DFT results

With r2SCAN+rVV10 shifted to the HSE06 gap, we obtain for rhombohedral Ba2BiBr (R-3m) a refractive index in the long-wavelength limit of 2.63, an electronic contribution to the dielectric constant of 6.90, a real refractive index (589 nm) of 3.03, a long-wavelength Δn of 0.021, a birefringence at 589 nm of 0.145 and a photon energy at which the direct absorption coefficient reaches 1 μm⁻¹ of 1.45 eV.

With r2SCAN+rVV10 with HSE06 band edges, we obtain for the point defect Va_Al in cubic In7AlP8 (F-43m) (growth conditions giving the lowest defect formation energy) (remark: further charges may be stable) a ΔEf(q = +1) with the Fermi energy at the VBM of 1.62 eV, a ΔEf(q = 0) with the Fermi energy at the VBM of 2.98 eV, a ΔEf(q = -1) with the Fermi energy at the VBM of 4.16 eV, a ΔEf(q = -2) with the Fermi energy at the VBM of 5.26 eV and a ΔEf(q = -3) with the Fermi energy at the VBM of 6.00 eV.

Calculations on monoclinic La3Re2O10 (C2/m) with r²SCAN yield a pressure coefficient of the band gap dE_g/dP of 0.5 meV/GPa, a calculated band-gap deformation potential dE_g/d ln V of -0.06 eV, a calculated direct band gap deformation potential ∂Eg,dir/∂ln V of 0.36 eV, a slope of ln(magnetic moment) vs. ln(volume) of 0.22 and a hydrostatic bulk modulus of 128 GPa.

With r2SCAN+U, we obtain for monoclinic BaMnB2O5 (P21/c) (temperature: 600 K) a lattice thermal conductivity κL in the a direction of 1.5 W/(m K), a lattice thermal conductivity along the b axis of 1.5 W/(m K) and a κL,c of 1.3 W/(m K).

With r²SCAN, we obtain for LiSr2Be(B2O5)(BO3) (P21/c) (at 300 K) a κph of 1.1 W/(m K), an isotopically pure lattice thermal conductivity of 1.1 W/(m K), a phonon thermal conductivity κph in grains of size 100 nm of 1.0 W/(m K), a phonon thermal diffusivity of 0.50 mm²/s and a volumetric heat capacity at constant volume of 2.24 MJ/(m³ K).

With r2SCAN+rVV10, we obtain for triclinic Zn2MnWS6 (P1) a max. atomic moment of 2.79 μ_B and a saturation magnetic polarisation Js of 0.00 T.

Calculations on orthorhombic LiGaSeS (I212121) with r²SCAN yield a ΔEf of -1.1 eV/atom.

Calculations on the neutral point defect Va_Hg in tetragonal Ag2HgSnTe4 (I-42m) (at the Hg-rich extreme) with r2SCAN+rVV10 yield a formation energy E_f of 1.2 eV.